Calculated properties

## CuMg$_{2}$WO$_{6}$ (space group No. 14)
r2SCAN meta-GGA results
electron density of states mass: 8.5 m_e
effective density of conduction states at 300 K: 6.3e+20 per cm³
distance to the next conduction band of its spin: 0.00 eV
hole mass: 9.0 m_e
hole density of states mass: 16 m_e
effective density of valence states at 300 K: 1.6e+21 per cm³

## Y$_{2}$ScInS$_{6}$ (space group No. 146)
r2SCAN meta-GGA results
electron density of states mass: 2.7 m_e
effective density of conduction states at 300 K: 1.1e+20 per cm³
distance to the next conduction band: 0.81 eV
hole mass: 1.4 m_e
hole density of states mass: 1.5 m_e
effective density of valence states at 300 K: 4.6e+19 per cm³

## RbAu(N$_{3}$)$_{4}$ (space group No. 15)
r2SCAN meta-GGA results
electron density of states mass: 6.3 m_e
effective density of conduction states at 300 K: 4e+20 per cm³
distance to the next conduction band: 0.00 eV
hole mass: 7.1 m_e
hole density of states mass: 11 m_e
effective density of valence states at 300 K: 8.8e+20 per cm³

## K$_{3}$PmDy$_{2}$O$_{6}$ (space group No. 12)
r2SCAN meta-GGA results
electron density of states mass: 1.4 m_e
effective density of conduction states at 300 K: 4.3e+19 per cm³
distance to the next conduction band: 0.72 eV

## CaMgSnCl$_{6}$ (space group No. 163)
r2SCAN+rVV10 results
electron density of states mass: 3.5 m_e
effective density of conduction states at 300 K: 1.7e+20 per cm³
distance to the next conduction band: 0.00 eV
hole mass: 0.86 m_e
hole density of states mass: 0.82 m_e
effective density of valence states at 300 K: 1.9e+19 per cm³

## Ti$_{3}$Ni$_{4}$As$_{4}$ (space group No. 121)
r2SCAN meta-GGA results
electron density of states mass: 3.8 m_e
effective density of conduction states at 300 K: 1.9e+20 per cm³
distance to the next conduction band: 0.00 eV
hole mass: 1.2 m_e
hole density of states mass: 3.6 m_e
effective density of valence states at 300 K: 1.7e+20 per cm³

## NaTl$_{4}$Cl$_{5}$ (space group No. 12)
r2SCAN+rVV10 results
electron density of states mass: 0.65 m_e
effective density of conduction states at 300 K: 1.3e+19 per cm³
distance to the next conduction band: 0.89 eV
hole mass: 1.3 m_e
hole density of states mass: 2.8 m_e
effective density of valence states at 300 K: 1.1e+20 per cm³

## C$_{11}$H$_{16}$Cl$_{2}$N$_{2}$OPd (space group No. 5)
r2SCAN+rVV10 results
electron density of states mass: 4.8 m_e
effective density of conduction states at 300 K: 2.7e+20 per cm³
distance to the next conduction band: 0.00 eV
hole mass: 9.1 m_e
hole density of states mass: 9.7 m_e
effective density of valence states at 300 K: 7.6e+20 per cm³